Calculated properties

Crystal  Symmetry  System  Functional  Remark  Result  experiment
Au1 N1 Sr3  Pm-3m  -  r²SCAN+rVV10  -  V/N 27 Å³/atom  -
C10H24Cu2N4O8  P-1  -  r²SCAN+D3(BJ)+SOC  not the ground state  calculated electronic band gap 1.2 eV  -
La2Hf2O7(110) (Fd-3m)/GaSb(110) (F-43m) heterointerface  -  -  r²SCAN+rVV10 with HSE06 band edges  -  valence band offset E_v(film) − E_v(substrate) -3.18 eV; conduction band offset E_c(film) − E_c(substrate) 2.11 eV  -
B2 Ho1 Os1  Pnma  -  DFT-r2SCAN  -  average Bader charge of Ho 1.59 e; average Bader charge of Os -0.54 e; average Bader charge of B -0.53 e  -
La3 Rh1 Zn1  Fmmm  -  DFT-r2SCAN  -  formation energy from the elements -0.5 eV/atom  -
glassy Al–Hf–O (25 at.% Al, 12.5 at.% Hf and 62.5 at.% O)  -  Al self-interstitial (Al_i), mean over sites  DFT-HSE06  this method missed its lab check; a learned potential made the glass  vertical transition level (+2 → +3) relative to the valence band maximum 2.01 eV; E_c − E_vert(+2→+3) 3.77 eV; vertical transition level (+1 → +2) relative to the valence band maximum 2.10 eV; E_c − E_vert(+1→+2) 3.63 eV  -
ZnGeAs2(110) (I-42d)/Si3Ge(112) (P-4m2) [diamond structure (110)] heterointerface  -  -  r²SCAN+rVV10  not checked against measurements  valence band offset E_v(film) − E_v(substrate) -0.04 eV; conduction band offset E_c(film) − E_c(substrate) 0.10 eV  -
MnRhBi3  Cmmm  (010) surface  r²SCAN+rVV10  -  surface energy 0.3 J/m²  -
Au6 In1 Mg1  Amm2  -  DFT-r2SCAN  -  calculated E_g (with SOC) 0.00 eV  -
Au1 Cd1 K1 Se2  P-1  Ba on the K site (BaK), 1 in 6  DFT-HSE06  doubtful: it includes the strain energy of another functional's geometry  ΔE_sub -0.1 eV  -
Mn1 Na2 O4 Si1  Pc  -  r²SCAN+U  -  net magnetic moment μ 0.0 Bohr magnetons per atom  -
Al2 Bi1 Sc5  I4/mcm  -  DFT-r2SCAN  -  DOS at E_F with SOC 0.65 per eV per atom  -
Pd2 Rh1 Te6  C2/m  -  r²SCAN+rVV10  -  plasma energy 2.72 eV; root mean square (RMS) electron velocity on the Fermi surface 4.83 ×10⁵ m/s; product of resistivity and mean free path 35.9 ×10⁻¹⁶ Ω m²; lowest plasma frequency ω_p 1.70 eV; ħω_p (max) 3.17 eV; resistivity scaling figure of merit ρλ for the best axis 28.1 ×10⁻¹⁶ Ω m²  -
In19 Se18  P-3m1  -  r²SCAN+rVV10  -  density 5.11 g/cm3; cohesive energy of the solid 3.25 eV/atom; density of states at the Fermi energy 0.161 per eV per atom  -
Ag2ScGaSe4  I-4  -  r²SCAN+rVV10  -  closest Ga–Se contact distance 2.41 angstrom; closest Sc–Se contact distance 2.57 angstrom; closest Ag–Se contact distance 2.63 angstrom  -
Ni8RuSe8  Fm-3m  -  DFT-r2SCAN  -  rigidity modulus 51.5 GPa; Young's modulus (Y) 135 GPa; Poisson's ratio (μ) 0.31; density 7.01 g/cm3; bulk modulus 115 GPa; universal elastic anisotropy (A_U) 0.14  -
Hf1 O4 Ti1  I4_1/amd  -  HSE06+BSE  -  binding energy E_bind of the lowest momentum-direct exciton 0.631 eV; n(589 nm) with excitonic effects 2.171  Hf1 O4 Ti1 (orthorhombic, Pbcn): refractive index = 2.2 (film, at 550 nm, annealed, XPS Hf:Ti 0.38:0.62)
Fe3 Hf2 Ir1  R-3m  -  r²SCAN+SOC  -  μ_orb of Fe (spins ∥ c) 0.056 μ_B; orbital magnetic moment of iron with spins along the a axis 0.092 μ_B  -
Mn2 O6 Sn1 Ti1  R3  -  r²SCAN+U and HSE06  -  C15 5.6 GPa  -
Cd2 Se1 Te1  P-4m2  -  r²SCAN+rVV10  -  combined compliance S11 + S12 (0 K) 25.5 1/TPa; elastic compliance S13 at 0 K -18.8 1/TPa; elastic compliance S33 at 0 K 45.3 1/TPa  -
C10H8Br2Cl2N2Pd  P-1  -  HISS+SOC  -  calculated electronic band gap 4.6 eV  -
Zr3As  Pm-3n  -  r²SCAN+SOC  -  density of states within about 0.2 eV of the Fermi energy 1.192 states/eV per atom  -
AlTiTaO6  P-31c  -  DFT-r2SCAN  -  m_e* 1.30 mₑ  -
Be1 Ge4 O9  Pm  temperature: 300  DFT-HSE06  -  phonon thermal conductivity in the direction of highest conductivity at room temperature from HSE06 Boltzmann transport calculations 42.81 W/m-K; κ_L,avg (300 K, isotopically pure, BTE, HSE06) 28.37 W/m-K; four-phonon scattering rate normalized to the total rate for heat-carrying phonons at room temperature (BTE at the HSE06 level) 2.4 %; MFP below which phonons contribute 50% of κ_lat at room temperature (HSE06, BTE) 86.2 nm; HSE06 lattice thermal conductivity in the a direction at room temperature from the phonon BTE 15.25 W/m-K; lattice thermal conductivity κ_b at room temperature from HSE06 BTE calculations 42.81 W/m-K  -
Ba2 La2 Mn1 O12 W2  R-3m  -  DFT-HSE06  -  calculated electronic band gap 2.5 eV  -
B2 C1 Tb1  Pbam  -  DFT-r2SCAN  -  formation energy from the elements -0.6 eV/atom  -
Sr3LaZn4  P4/mmm  -  DFT-r2SCAN  -  formation energy from the elements -0.2 eV/atom  -
Cu1 Hg1 In1 Te3  Cm  -  DFT-r2SCAN  -  a-axis length 14.89 angstrom; lattice constant b 4.483 angstrom; lattice parameter c 6.355 angstrom; density 6.594 g/cm3; average nearest-neighbor distance ⟨d_NN⟩ 2.658 angstrom; lattice angle β of the conventional cell 115.3 degrees  -
C10H12Br6N4O  Fdd2  -  r²SCAN+rVV10  -  occupation n_2p per C atom 2.6; normalized first moment of the occupied C 2p projected density of states about the VBM -5.08 eV; occupation n_1s per H atom 0.5; normalized first moment of the occupied H 1s projected density of states about the VBM -6.81 eV; occupation n_2p per O atom 5.0; normalized first moment of the occupied O 2p projected density of states about the VBM -4.67 eV  -
Cu1 O3 Si1  Cmc2_1  -  r²SCAN+U  -  density 3.98 g/cm3; energy relative to the most stable decomposition products 43 meV/atom  -
ZrTeSeS  P21/m  -  r²SCAN+rVV10  -  density of states at the Fermi level 0.057 per eV per atom  -
Pnna GeAsSe(001) on Fm-3m PrN(100)  -  -  r²SCAN+rVV10 with HSE06 band edges  4f levels left out  valence band offset E_v(film) − E_v(substrate) -1.54 eV; conduction band offset E_c(film) − E_c(substrate) 0.32 eV  -